{"compound": "VS3", "space_group": "Pnnm", "method": "r2SCAN meta-GGA", "compression modulus [GPa]": 50}
{"compound": "barium lanthanum ruthenium germanide BaLaRu2Ge2", "space_group": "P4mm", "method": "r2SCAN meta-GGA", "compression modulus [GPa]": 42}
{"compound": "magnesium cadmium mercury selenide MgCd4Hg3Se8", "space_group": "P3m1", "method": "PET-MAD-S 1.6+D3(BJ) (machine-learned potential)", "compression modulus [GPa]": 50}
{"compound": "Y2CuSn2", "space_group": "C2/m", "method": "r2SCAN meta-GGA", "compression modulus [GPa]": 77}
{"compound": "manganese chromium fluoride MnCrF5", "space_group": "C2/c", "method": "r2SCAN+U", "compression modulus [GPa]": 87}
{"compound": "yttrium nickel gallium germanide Y2Ni4GaGe3", "space_group": "P-4m2", "method": "r2SCAN meta-GGA", "compression modulus [GPa]": 134}
{"compound": "ScSe", "space_group": "P63/mmc", "method": "r2SCAN meta-GGA", "compression modulus [GPa]": 89}
{"compound": "AuCuCoSn", "space_group": "Pmmm", "method": "SevenNet-0 (machine-learned potential)", "compression modulus [GPa]": 120}
{"compound": "SrLa4Se5", "space_group": "C2/m", "method": "r2SCAN+rVV10", "compression modulus [GPa]": 69}
{"compound": "Cr3Si-type V3Ni", "method": "r2SCAN meta-GGA", "compression modulus [GPa]": 202}
{"compound": "AgZnCo4Se8", "space_group": "F-43m", "method": "r2SCAN meta-GGA", "compression modulus [GPa]": 93}
{"compound": "dysprosium orthogallate", "space_group": "R3m", "method": "r2SCAN meta-GGA", "compression modulus [GPa]": 180}